DFT results

When InGa4Al in C2/m is calculated with DFT-PBEsol, the unit cell volume is 233.1 Å³, the number of atoms in the cell is 12 and the volume per atom is 19.43 Å³.
When CaAgIn in I4/mmm is calculated with DFT-r2SCAN, the unit cell volume (Z = 4) is 314.4 Å³ and the volume per atom is 26.20 Å³.
When BaSrMnSe3 in Cmcm is calculated with r²SCAN+rVV10, the unit cell volume is 711.1 Å³ and the number of atoms in the cell is 24.
When Na6AgAuO2 in Fm-3m is calculated with DFT-PBE, the unit cell volume is 799.5 Å³, the number of atoms in the cell is 40 and the volume per atom is 19.99 Å³.
We ran DFT-PBEsol on Pd2Au2Sn in P3m1 and found that its unit cell volume (5 atoms) is 91.91 Å³.
We ran r²SCAN+rVV10 on AgFeCrF7 in Cc and found that its unit cell volume is 496.0 Å³ and its number of formula units Z is 4.
When LaBiO4 in C2/c is calculated with DFT-PBEsol, the unit cell volume (Z = 4) is 351.7 Å³.
When ordered WSe1.5S0.5 in Pm is calculated with r²SCAN+D3(BJ), the unit cell volume is 119.7 Å³ and the number of atoms in the cell is 6.
When Co2RuPd2Si5 in P4mm is calculated with MACE-MPA-0 (machine-learned potential) (remark: doubtful: it relaxed to a cell whose proportions differ from the given one's by over 8%), the unit cell volume (Z = 1) is 124.7 Å³.
When InAgO in C2/m is calculated with DFT-PBEsol, the unit cell volume is 430.7 Å³, the number of atoms in the cell is 24 and the volume per atom is 17.94 Å³.
When Al3AsSb2 in I-4m2 is calculated with r²SCAN+D3(BJ), the unit cell volume (12 atoms) is 321.9 Å³.
We ran DFT-r2SCAN on Ru2Si3 in I4/mmm and found that its unit cell volume is 128.9 Å³ and its number of formula units Z is 2.
When Li3TlCl6 in C2/m is calculated with r²SCAN+rVV10, the unit cell volume is 419.0 Å³ and the number of formula units Z is 2.
When CuV2O6 in P-1 is calculated with DFT-r2SCAN, the unit cell volume is 110.5 Å³, the number of formula units Z is 1 and the volume per atom is 12.28 Å³.
We ran rVV10 on TaSnS4 in P-6m2 and found that its unit cell volume is 129.4 Å³ and its number of formula units Z is 1.
We ran SevenNet-l3i5 (machine-learned potential) on TlNiSb2 in P-4m2 and found that its unit cell volume is 116.3 Å³ and its number of formula units Z is 1.
We ran DFT (LDA) on Pd4Ag5 in C2/m and found that its unit cell volume is 272.7 Å³, its number of atoms in the cell is 18 and its volume per atom is 15.15 Å³.
When Cu16Mg8Sn7RuTe32 in I-42m is calculated with r²SCAN+rVV10, the unit cell volume (128 atoms) is 3735 Å³ and the volume per atom is 29.18 Å³.
We ran DFT-r2SCAN on CsCl-type AlRu and found that its unit cell volume (2 atoms) is 26.54 Å³.
We ran DFT-r2SCAN on CoAl in P2_13 and found that its unit cell volume (Z = 4) is 94.09 Å³.
When Y3IrC in Cmcm is calculated with DFT-r2SCAN, the unit cell volume (20 atoms) is 424.4 Å³.
When NaSc3S4 in Cmmm is calculated with r²SCAN+rVV10, the unit cell volume (16 atoms) is 291.7 Å³.
When RbSbO2 in C2/c is calculated with DFT-r2SCAN, the unit cell volume is 337.6 Å³ and the number of formula units Z is 4.
When NaAg2InF8 in I422 is calculated with DFT-r2SCAN, the unit cell volume is 309.8 Å³ and the number of formula units Z is 2.
We ran r²SCAN+D3(BJ)-ATM on ordered Hf0.25Zr0.75O2 in P1 and found that its unit cell volume (12 atoms) is 135.1 Å³ and its volume per atom is 11.26 Å³.
We ran r²SCANh on SrLu2Al2O7 in Cmcm and found that its unit cell volume (Z = 4) is 520.8 Å³.
When Co2TiGe in F-43m is calculated with DFT-r2SCAN, the unit cell volume is 207.2 Å³, the number of atoms in the cell is 16 and the volume per atom is 12.95 Å³.
We ran optB88-vdW on W5Ru3 in Cmmm and found that its unit cell volume (Z = 2) is 246.0 Å³ and its volume per atom is 15.37 Å³.
We ran r²SCAN+rVV10 on CrVAs2O6 in P-31c and found that its unit cell volume (Z = 2) is 260.6 Å³ and its volume per atom is 13.03 Å³.
We ran PET-OMat-S (machine-learned potential) on Hf2Si4CGe5 in P3m1 and found that its unit cell volume is 225.8 Å³ and its number of atoms in the cell is 12.
When La3NiZn3 in Cmcm is calculated with DFT-r2SCAN, the unit cell volume (28 atoms) is 658.6 Å³.
When InTlBi2 in I-42d is calculated with r²SCAN+SOC, the unit cell volume (16 atoms) is 647.1 Å³ and the volume per atom is 40.45 Å³.